1. KWN2 in I-42d: r2SCAN cell volume V (Z = 4) 293.3 Å³